DFT results

rigid-ion Morse (force field) run on ordered ZnZr₀.₅Ti₀.₅O₃ (No. 12) finished: conventional cell volume = 248.9 Å³, number of atoms in the cell = 20
SevenNet-l3i5 (machine-learned potential) run on CaMnAu2 (Fm-3m) finished: conventional cell volume (Z = 4) = 328.6 Å³
r2SCAN+rVV10 run on CuCd₂InSe₄ (No. 121) finished: conventional cell volume = 419.7 Å³, number of atoms in the cell = 16, volume per atom = 26.23 Å³
MACE-MPA-0 (machine-learned potential) run on Ge₄Sn₂STe₅ (No. 8) (remark: doubtful) finished: conventional cell volume (Z = 2) = 694.0 Å³
DFT-r2SCAN run on orthorhombic strontium digermanide finished: conventional cell volume = 648.7 Å³, number of atoms in the cell = 24, volume per atom = 27.03 Å³
DFT-r2SCAN run on sodium metavanadate (No. 11) finished: conventional cell volume = 144.5 Å³, number of formula units Z = 2
DFT-PBEsol run on Ba₃InO (No. 221) finished: conventional cell volume (Z = 1) = 158.8 Å³
rVV10 run on WMo₃Se₈ (No. 187) finished: conventional cell volume = 256.2 Å³, number of formula units Z = 1
DFT-PBE run on CdZnSnO₄ (No. 51) finished: conventional cell volume (Z = 2) = 188.0 Å³, volume per atom = 13.43 Å³
DFT-PBEsol run on Au₄Cu₅Sn₃ (No. 156) finished: conventional cell volume (Z = 1) = 195.6 Å³, volume per atom = 16.30 Å³
r2SCAN+D3(BJ) run on H₂Cd₂O₃ (No. 164) finished: conventional cell volume (7 atoms) = 76.32 Å³, volume per atom = 10.90 Å³
PET-OMAD-S (machine-learned potential) run on ordered ScNbSn₀.₇₅Ge₀.₂₅ (No. 107) finished: conventional cell volume (24 atoms) = 490.7 Å³
DFT-PBEsol run on HfTa2AlC4 (P1) finished: conventional cell volume (Z = 2) = 175.4 Å³
r2SCANh run on Sr2B2O5 (P21/c) finished: conventional cell volume = 489.6 Å³, number of atoms in the cell = 36
DFT-r2SCAN run on LiMgAgZnAs₂ (No. 115) finished: conventional cell volume (6 atoms) = 113.2 Å³, volume per atom = 18.86 Å³
GFN1-xTB (tight binding) run on Ge₂Sn₅C (No. 25) (remark: doubtful: it relaxed to a cell whose proportions differ from the given one's by over 8%) finished: conventional cell volume = 197.5 Å³, number of formula units Z = 1, volume per atom = 24.68 Å³
DFT-HSE06 run on ZnCd₃SSe₂Te (No. 8) finished: conventional cell volume = 446.6 Å³, number of formula units Z = 2
MACE-MPA-0 (machine-learned potential) run on Ta₃Cr (No. 71) finished: conventional cell volume (8 atoms) = 131.7 Å³, volume per atom = 16.47 Å³
DFT-r2SCAN run on PdZr₇O₁₆ (No. 1) finished: conventional cell volume (Z = 1) = 274.6 Å³, volume per atom = 11.44 Å³
r2SCAN+U+rVV10 run on MnFeO₂(OH) (No. 33) finished: conventional cell volume = 476.2 Å³, number of formula units Z = 8
SevenNet-l3i5 (machine-learned potential) run on FePdP (No. 129) finished: conventional cell volume (Z = 2) = 74.95 Å³
r2SCAN+rVV10 run on KSbTe₂ (No. 166) finished: conventional cell volume (hexagonal axes) = 420.6 Å³, number of atoms in the cell = 12, volume per atom = 35.05 Å³
DFT-r2SCAN run on Hf₃Te (No. 82) finished: conventional cell volume (Z = 8) = 704.0 Å³
DFT-r2SCAN run on RbAg₂In₃ (No. 63) finished: conventional cell volume = 644.9 Å³, number of atoms in the cell = 24